- La2PS [Pmmn]: r2SCAN+rVV10 energy above the convex hull 0.0 meV/atom, cohesive energy Ec 5.97 eV atom⁻¹, density of states at the Fermi level 0.36 per eV per atom, bare linear specific-heat coefficient γb 3.36 mJ/(mol K²), D_calc 5.35 g/cc
- ZrMnCsSe₃ [Cmcm]: r2SCAN+rVV10 energy above the convex hull 20 meV/atom, cohesive energy Ec 4.47 eV atom⁻¹, density of states at the Fermi level 0.29 per eV per atom, bare linear specific-heat coefficient γb 4.02 mJ/(mol K²), D_calc 5.21 g/cc
- tetragonal double perovskite barium holmium tantalate (Ba2HoTaO6): DFT (r2SCAN) vibrational entropy at 50 K 27 J/(mol K), vibrational entropy at 100 K 87 J/(mol K), vibrational entropy at 200 K 191 J/(mol K), vibrational entropy at 298 K 268 J/(mol K), vibrational entropy at 600 K 425 J/(mol K), vibrational entropy at 1000 K 548 J/(mol K)
- Hf2V3Fe [R-3m]: PBEsol+DMFT Sommerfeld coefficient 16.224 mJ/(mol K²)
- Al₂AgY [R-3m]: DFT (r2SCAN) energy above the convex hull 18 meV/atom, cohesive energy Ec 4.00 eV atom⁻¹, density of states at the Fermi level 0.51 per eV per atom, bare linear specific-heat coefficient γb 4.84 mJ/(mol K²), D_calc 5.34 g/cc
- Sr₄As₂O [I4/mmm], element: O: r2SCAN, harmonic ratio of upper to lower edge energy of the lowest-energy phonon gap with the r2SCAN meta-GGA (taken as 1 if gapless) 1.44, ZPVE (r²SCAN) 25.9 meV/atom, phonon entropy at 298 K calculated with r2SCAN 283.5 J/(mol K), r2SCAN O-projected mean phonon frequency ⟨ω⟩ 306 1/cm, oxygen mean force constant ⟨F⟩ calculated with r2SCAN 108 N/m
- Fe8Al18Si5 [R-3]: r2SCAN, harmonic ratio of upper to lower edge energy of the lowest-energy phonon gap with the r2SCAN meta-GGA (taken as 1 if gapless) 1.07, ZPVE (r²SCAN) 51.3 meV/atom, phonon entropy at 298 K calculated with r2SCAN 704 J/(mol K)
- Ni₂CaO₄ [P2/c]: r2SCAN+U vibrational entropy at 50 K 4.2 J/(mol K), vibrational entropy at 100 K 21.0 J/(mol K), vibrational entropy at 200 K 70.0 J/(mol K), vibrational entropy at 298 K 116.2 J/(mol K), vibrational entropy at 600 K 220.5 J/(mol K), vibrational entropy at 1000 K 305.9 J/(mol K)
- PdCoHf₄P₂ [Pm]: DFT (r2SCAN) energy above the convex hull 80 meV/atom, cohesive energy Ec 6.08 eV atom⁻¹, density of states at the Fermi level 0.51 per eV per atom, bare linear specific-heat coefficient γb 9.60 mJ/(mol K²), D_calc 11.58 g/cc, E_form (SOC) -0.952 eV atom⁻¹
- hexagonal tricobalt nitride (Co3N), +0.75% uniaxial strain along [0001]: PBEsol+DMFT Sommerfeld coefficient 44.84 mJ/(mol K²)
- PdCo₂La₅ [I4/mcm]: DFT (r2SCAN) energy above the convex hull 89 meV/atom, cohesive energy Ec 4.32 eV atom⁻¹, density of states at the Fermi level 0.79 per eV per atom, bare linear specific-heat coefficient γb 14.96 mJ/(mol K²), D_calc 7.39 g/cc
- NiPtAu2Ag4 [Pc], 2 + 2 superlattice: PBEsol+DMFT Sommerfeld coefficient 16.512 mJ/(mol K²)
- TaVMo14 [Cmmm]: DFT (r2SCAN) energy above the convex hull 7 meV/atom, cohesive energy Ec 5.77 eV atom⁻¹, density of states at the Fermi level 0.48 per eV per atom, bare linear specific-heat coefficient γb 18.2 mJ/(mol K²), D_calc 10.47 g/cc, E_form (SOC) -0.060 eV atom⁻¹
- Al₂PtRu [P4/mmm], P4/mmm order with 67% unlike pairs: PBEsol+DMFT Sommerfeld coefficient 1.492 mJ/(mol K²)
- NiSbSe₄ [C2/m]: PBEsol+DMFT Sommerfeld coefficient 10.938 mJ/(mol K²)
- Mn2MoN [R-3m]: PBEsol+DMFT (remark: not the ground state) Sommerfeld coefficient 71.84 mJ/(mol K²)
- Ru4FeGa5 [P4/mmm]: PBEsol+DMFT Sommerfeld coefficient 46.01 mJ/(mol K²)
- Cu3Au-type Pt₃V, -3% uniaxial strain along [001]: PBEsol+DMFT Sommerfeld coefficient 41.80 mJ/(mol K²)
- VZrAs [I4/mmm]: PBEsol+DMFT Sommerfeld coefficient 5.958 mJ/(mol K²)
- FeSi (iron monosilicide) [R-3m]: DFT (PBEsol) average linear CTE at room temperature 9.086 10⁻⁶/K, Grüneisen parameter at room temperature 2.058, molar heat capacity at constant pressure and 300 K 42.92 J/(mol K), S(298.15 K) 39.04 J/(mol K); vs experiment: FeSi (P213): linear thermal expansion coefficient = 13 10⁻⁶/K (298 K), heat capacity = 11.4 cal/(mol K) (298 K), standard entropy = 44.7 J/(mol K) (298.15 K)
- LaMoN2 [P4/mmm]: DFT (r2SCAN) energy above the convex hull 32 meV/atom, cohesive energy Ec 5.95 eV atom⁻¹, density of states at the Fermi level 0.32 per eV per atom, bare linear specific-heat coefficient γb 3.00 mJ/(mol K²), D_calc 7.58 g/cc
- LaTiO3 [C2/m]: PBEsol+DMFT Sommerfeld coefficient 3.935 mJ/(mol K²)
- Al₃Co₄Sc [P4/mmm]: DFT (r2SCAN) energy above the convex hull 16 meV/atom, cohesive energy Ec 4.68 eV atom⁻¹, density of states at the Fermi level 0.18 per eV per atom, bare linear specific-heat coefficient γb 3.44 mJ/(mol K²), D_calc 6.08 g/cc
- Ba2PdAl [R3m]: r2SCAN+rVV10 energy above the convex hull 38 meV/atom, cohesive energy Ec 3.60 eV atom⁻¹, density of states at the Fermi level 0.75 per eV per atom, bare linear specific-heat coefficient γb 7.12 mJ/(mol K²), D_calc 4.44 g/cc
- In₃Ni₂ [P-3m1]: PBEsol+DMFT Sommerfeld coefficient 4.950 mJ/(mol K²)
- AlZnAgF₆ [P-31c]: DFT (r2SCAN) isochoric heat capacity CV at T = 50 K 44.1 J/(mol K), isochoric heat capacity CV at T = 100 K 91.8 J/(mol K), isochoric heat capacity CV at T = 200 K 154.8 J/(mol K), isochoric heat capacity CV at T = 298 K 185.4 J/(mol K), isochoric heat capacity CV at T = 600 K 213.3 J/(mol K), isochoric heat capacity CV at T = 1000 K 220.5 J/(mol K)
- Ti₄CN₃ [Pm-3m]: DFT (r2SCAN) isochoric heat capacity CV at T = 50 K 6.4 J/(mol K), isochoric heat capacity CV at T = 100 K 40.0 J/(mol K), isochoric heat capacity CV at T = 200 K 105.6 J/(mol K), isochoric heat capacity CV at T = 298 K 143.2 J/(mol K), isochoric heat capacity CV at T = 600 K 182.4 J/(mol K), isochoric heat capacity CV at T = 1000 K 192.8 J/(mol K)
- BiInSc₄O [Cmcm]: DFT (r2SCAN) energy above the convex hull 81 meV/atom, cohesive energy Ec 4.69 eV atom⁻¹, density of states at the Fermi level 0.48 per eV per atom, bare linear specific-heat coefficient γb 7.91 mJ/(mol K²), D_calc 5.97 g/cc, E_form (SOC) -1.302 eV atom⁻¹
- Ag₂Cu₃Pd₄ [C2/m]: DFT (r2SCAN) energy above the convex hull 57 meV/atom, cohesive energy Ec 3.81 eV atom⁻¹, density of states at the Fermi level 0.42 per eV per atom, bare linear specific-heat coefficient γb 9.00 mJ/(mol K²), D_calc 10.7 g/cc
- ZrMg₆Y [P-6m2]: DFT (r2SCAN) energy above the convex hull 43 meV/atom, cohesive energy Ec 2.52 eV atom⁻¹, density of states at the Fermi level 0.59 per eV per atom, bare linear specific-heat coefficient γb 11.20 mJ/(mol K²), D_calc 2.91 g/cc
- Cu3PSe4 [Pmn21]: DFT (r2SCAN) isochoric heat capacity CV at T = 50 K 67.2 J/(mol K), isochoric heat capacity CV at T = 100 K 129.6 J/(mol K), isochoric heat capacity CV at T = 200 K 174.4 J/(mol K), isochoric heat capacity CV at T = 298 K 187.2 J/(mol K), isochoric heat capacity CV at T = 600 K 196.0 J/(mol K), isochoric heat capacity CV at T = 1000 K 198.4 J/(mol K)
- Ir₁₂FeMn₃ [Im-3m]: PBEsol+DMFT Sommerfeld coefficient 77.02 mJ/(mol K²)